DFT (r2SCAN) run on Mg2RhB6 (space group Pbam) finished: stiffness matrix element C44 = 86.8 GPa, stiffness matrix element C55 = 111 GPa, stiffness matrix element C66 = 194 GPa
DFT (r2SCAN) run on SrAlON (space group Pca2_1) finished: stiffness matrix element C44 = 51.7 GPa, stiffness matrix element C55 = 62.2 GPa, stiffness matrix element C66 = 38.3 GPa
r2SCAN+rVV10 run on PtAu2F8 (space group P-1) finished: stiffness matrix element C11 = 108 GPa, stiffness matrix element C12 = 29.4 GPa, stiffness matrix element C13 = 32.1 GPa, stiffness matrix element C22 = 51.7 GPa, stiffness matrix element C23 = 40.5 GPa, stiffness matrix element C33 = 74.5 GPa
r2SCAN+rVV10 run on hexagonal BaBr2 (space group P-62m) finished: stiffness matrix element C11 = 53.2 GPa, stiffness matrix element C12 = 27.3 GPa, stiffness matrix element C13 = 23.8 GPa, stiffness matrix element C33 = 45.6 GPa, stiffness matrix element C44 = 17.4 GPa
DFT (r2SCAN) run on Sr4RhCu3 (space group Pmm2) finished: stiffness matrix element C44 = 20.7 GPa, stiffness matrix element C55 = 19.5 GPa, stiffness matrix element C66 = 18.6 GPa
DFT (r2SCAN) run on SrTi2N3 (space group Immm) finished: stiffness matrix element C11 = 256 GPa, stiffness matrix element C12 = 112 GPa, stiffness matrix element C13 = 107 GPa, stiffness matrix element C22 = 365 GPa, stiffness matrix element C23 = 102 GPa, stiffness matrix element C33 = 355 GPa
r2SCAN+rVV10 run on C12H12CdCl2N2 (space group C2/c) finished: stiffness matrix element C46 = 0.9 GPa
DFT (r2SCAN) run on La4RuPt (space group C2/c) finished: stiffness matrix element C44 = 5.6 GPa, stiffness matrix element C55 = 20.3 GPa, stiffness matrix element C66 = 10.2 GPa, stiffness matrix element C15 = -0.2 GPa, stiffness matrix element C25 = 1.8 GPa, stiffness matrix element C35 = 1.1 GPa
DFT (r2SCAN) run on Hf2AlSi3 (space group Amm2) finished: stiffness matrix element C11 = 270 GPa, stiffness matrix element C12 = 120 GPa, stiffness matrix element C13 = 62.3 GPa, stiffness matrix element C22 = 251 GPa, stiffness matrix element C23 = 68.0 GPa, stiffness matrix element C33 = 198 GPa
r2SCAN+rVV10 run on BiP (space group C2/m) finished: stiffness matrix element C11 = 61.3 GPa, stiffness matrix element C12 = 15.4 GPa, stiffness matrix element C13 = 13.9 GPa, stiffness matrix element C22 = 162 GPa, stiffness matrix element C23 = 0.6 GPa, stiffness matrix element C33 = 73.9 GPa
r2SCAN+rVV10 run on C3H14FGe2InN2O7 (space group P-1) finished: stiffness matrix element C44 = 15.9 GPa, stiffness matrix element C55 = 11.6 GPa, stiffness matrix element C66 = 19.6 GPa, stiffness matrix element C14 = 0.9 GPa, stiffness matrix element C15 = 5.5 GPa, stiffness matrix element C16 = -1.6 GPa
DFT (r2SCAN) run on scheelite CaCrO4 finished: stiffness matrix element C16 = -13.9 GPa
DFT (r2SCAN) run on V4AlC2Sb (space group P-6m2) finished: stiffness matrix element C11 = 286 GPa, stiffness matrix element C12 = 102 GPa, stiffness matrix element C13 = 109 GPa, stiffness matrix element C33 = 257 GPa, stiffness matrix element C44 = 66.1 GPa
DFT (r2SCAN) run on ordered FeSe0.5S1.5 (space group Pm) finished: stiffness matrix element C46 = -1.3 GPa
DFT (r2SCAN) run on Ca2Ni3CuAs4 (space group P-4m2) finished: stiffness matrix element C11 = 156 GPa, stiffness matrix element C12 = 67.5 GPa, stiffness matrix element C13 = 81.7 GPa, stiffness matrix element C33 = 170 GPa, stiffness matrix element C44 = 51.9 GPa, stiffness matrix element C66 = 34.0 GPa
DFT (r2SCAN) run on TiTa2Nb2 (space group C2/m) finished: stiffness matrix element C44 = 41.0 GPa, stiffness matrix element C55 = 50.1 GPa, stiffness matrix element C66 = 31.3 GPa, stiffness matrix element C15 = -0.9 GPa, stiffness matrix element C25 = -5.1 GPa, stiffness matrix element C35 = -5.7 GPa
DFT (r2SCAN) run on FeSeS (space group P2/m) finished: stiffness matrix element C11 = 263 GPa, stiffness matrix element C12 = 88.8 GPa, stiffness matrix element C13 = 40.6 GPa, stiffness matrix element C22 = 274 GPa, stiffness matrix element C23 = 41.4 GPa, stiffness matrix element C33 = 349 GPa
r2SCAN+U run on MgVSi2O6 (space group C2/c) finished: stiffness matrix element C11 = 213 GPa, stiffness matrix element C12 = 104 GPa, stiffness matrix element C13 = 88.8 GPa, stiffness matrix element C22 = 171 GPa, stiffness matrix element C23 = 71.4 GPa, stiffness matrix element C33 = 224 GPa
r2SCAN+rVV10 run on C14H18O3 (space group P1) finished: stiffness matrix element C11 = 17.4 GPa, stiffness matrix element C12 = 7.2 GPa, stiffness matrix element C13 = 8.5 GPa, stiffness matrix element C22 = 13.0 GPa, stiffness matrix element C23 = 8.1 GPa, stiffness matrix element C33 = 23.0 GPa
DFT (r2SCAN) run on Rh4Zn3Si (space group I4/mmm) finished: stiffness matrix element C11 = 353 GPa, stiffness matrix element C12 = 137 GPa, stiffness matrix element C13 = 158 GPa, stiffness matrix element C33 = 307 GPa, stiffness matrix element C44 = 105 GPa, stiffness matrix element C66 = 84.7 GPa
DFT (r2SCAN) run on Sr2SiO4 (space group Fddd) finished: stiffness matrix element C44 = 14.7 GPa, stiffness matrix element C55 = 25.1 GPa, stiffness matrix element C66 = 16.5 GPa
DFT (r2SCAN) run on FeNiPd (space group I4mm) finished: stiffness matrix element C11 = 284 GPa, stiffness matrix element C12 = 109 GPa, stiffness matrix element C13 = 166 GPa, stiffness matrix element C33 = 246 GPa, stiffness matrix element C44 = 99.6 GPa, stiffness matrix element C66 = 41.8 GPa
r2SCAN+rVV10 run on Cs2PSe5 (space group P-1) finished: stiffness matrix element C44 = 9.2 GPa, stiffness matrix element C55 = 6.6 GPa, stiffness matrix element C66 = 5.0 GPa, stiffness matrix element C14 = -1.0 GPa, stiffness matrix element C15 = 0.7 GPa, stiffness matrix element C16 = -0.4 GPa
r2SCAN+rVV10 run on C10H20N4O4S (space group P-1) finished: stiffness matrix element C45 = -17.6 GPa, stiffness matrix element C46 = -14.2 GPa, stiffness matrix element C56 = 10.1 GPa
DFT (r2SCAN) run on Sr12MgZn6 (space group Im-3) finished: stiffness matrix element C11 = 32.0 GPa, stiffness matrix element C12 = 10.6 GPa, stiffness matrix element C44 = 10.0 GPa
DFT (r2SCAN) run on La5Pt2O12 (space group C2/m) finished: stiffness matrix element C46 = 2.9 GPa
DFT (r2SCAN) run on AgZn2InS4 (space group I-42m) finished: stiffness matrix element C11 = 86.4 GPa, stiffness matrix element C12 = 58.4 GPa, stiffness matrix element C13 = 60.3 GPa, stiffness matrix element C33 = 91.9 GPa, stiffness matrix element C44 = 32.3 GPa, stiffness matrix element C66 = 33.9 GPa
r2SCAN+U run on CsBa2Cr2F11 (space group I4/mmm) finished: stiffness matrix element C11 = 53.1 GPa, stiffness matrix element C12 = 29.0 GPa, stiffness matrix element C13 = 39.8 GPa, stiffness matrix element C33 = 79.9 GPa, stiffness matrix element C44 = 18.8 GPa, stiffness matrix element C66 = 25.4 GPa
r2SCAN+rVV10 run on AgPtTe4 (space group P2/m) finished: stiffness matrix element C46 = 12.1 GPa
DFT (r2SCAN) run on Y2Rh2Ge (space group C2/c) finished: stiffness matrix element C46 = 10.5 GPa
DFT (r2SCAN) run on NiAs-type MnSb (space group P6_3/mmc) finished: stiffness matrix element C11 = 102 GPa, stiffness matrix element C12 = 49.1 GPa, stiffness matrix element C13 = 31.7 GPa, stiffness matrix element C33 = 75.9 GPa, stiffness matrix element C44 = 49.0 GPa
DFT (r2SCAN) run on CoNi2 (space group P2_1/m) finished: stiffness matrix element C44 = 63.3 GPa, stiffness matrix element C55 = 86.5 GPa, stiffness matrix element C66 = 81.5 GPa, stiffness matrix element C15 = -7.8 GPa, stiffness matrix element C25 = 3.8 GPa, stiffness matrix element C35 = 3.5 GPa